First-principles data

With DFT (LDA), we obtain for the (010) surface plane of monoclinic gallium(III) sulfide (9.6 Å thick) a VBM depth below vacuum of 6.15 eV.
With HSE06@PBE, we obtain for the (010) surface plane of monoclinic SnGeS₂ (Cm) (3.9 Å thick) a VBM depth below vacuum of 5.30 eV.
Calculations on the (110) surface plane of zinc blende mercury telluride (11.7 Å thick) with DFT-PBEsol yield a VBM depth below vacuum of 4.95 eV. Experimentally, HgTe (F-43m) has a surface ionisation energy of 5.5 eV (photoelectric threshold).
Calculations on a neutral Br vacancy in a sheet of CaBr2 (36-atom cell) with DFT-HSE06 (remark: doubtful) yield a VBM depth below vacuum of 4.49 eV.
With r2SCAN+U, we obtain for the (011̄2) surface plane of rhombohedral NiMnF₆ (R3̄) a VBM depth below vacuum of 9.59 eV.
Calculations on a two-dimensional structure of rhombohedral InGaSe₂ (R3m) (layer count 1) with PBE+D3(BJ) (remark: doubtful) yield a VBM depth below vacuum of 6.05 eV.
Calculations on the (0001) surface plane of rhombohedral BiAlO₃ (R3̄) with r2SCAN+D4 yield a VBM depth below vacuum of 4.74 eV.
With MS2, we obtain for a two-dimensional structure of rhombohedral Bi₂Te₂Se (R3̄m) (layer count 1) a VBM depth below vacuum of 5.48 eV.
Calculations on a sheet of Bi2Te3 with r2SCAN+rVV10 yield a VBM depth below vacuum of 5.67 eV.
Calculations on a sheet of InGaSSe (R3m) (1 layer) with DFT-PBE (remark: doubtful) yield a VBM depth below vacuum of 6.40 eV.
With PBE+D3(BJ), we obtain for a two-dimensional structure of InSbSe₂Te (bilayer, parallel stacking, Te above subsurface Se) (remark: doubtful) a VBM depth below vacuum of 5.61 eV.
Calculations on the (010) surface of SiSn (Cm) (4.2 Å film, hydrogen-capped) with DFT-PBEsol yield a VBM depth below vacuum of 4.92 eV.
Calculations on a (101̄0)-oriented film of gallium antimonide (GaSb) (~11 Å thick) with DFT-PBE yield a VBM depth below vacuum of 4.46 eV.
Calculations on the (010) surface of Sc2TiSiO7 (Cm) (8.6 Å film) with DFT (LDA) yield a VBM depth below vacuum of 6.68 eV.
Calculations on a sheet of Hf2ZrS2Se4 (Cm) (1 layer) with HSE06@PBE yield a VBM depth below vacuum of 6.08 eV.
With r2SCAN+D3(BJ), we obtain for a two-dimensional structure of monoclinic Sb₄As₃Br₃ (C2/m) (layer count 2) a VBM depth below vacuum of 5.00 eV.
With DFT-r2SCAN, we obtain for a two-dimensional structure of BiSbTe₃ (remark: doubtful) a VBM depth below vacuum of 5.29 eV.
Calculations on a two-dimensional structure of monoclinic PtPdS₄ (P2/m) (layer count 1) with PBE+D3(BJ) yield a VBM depth below vacuum of 6.33 eV.
Calculations on a (101̄0)-oriented film of indium nitride (InN) (~12 Å thick, outermost In replaced by Al) with DFT-PBEsol yield a VBM depth below vacuum of 5.23 eV.
With DFT-r2SCAN, we obtain for a two-dimensional structure of monoclinic Mo₂S₃Se (Cm) (layer count 1) (remark: doubtful) a VBM depth below vacuum of 5.77 eV.
With HSE06@PBE, we obtain for a sheet of rhombohedral Bi2Se3 (R-3m) (1 layer) a VBM depth below vacuum of 6.26 eV.
With DFT (LDA), we obtain for the (0001) surface plane of corundum-type indium oxide (4.8 Å thick) a VBM depth below vacuum of 5.83 eV. In the lab, In2O3 (Ia-3) shows a surface ionisation energy of 8.15 eV.
With DFT-PBE, we obtain for the (0001) surface of layered hexagonal AlN (P63/mmc) (18.8 Å film) a VBM depth below vacuum of 5.10 eV. In the lab, AlN (P63mc) shows a surface ionisation energy of 9.5 eV (air-exposed epitaxial film, unchanged after sputter and anneal, synchrotron ARUPS).
Calculations on a (100)-oriented film of silica (SiO₂) (~8 Å thick, outermost O replaced by S) with DFT-PBEsol yield a VBM depth below vacuum of 4.18 eV.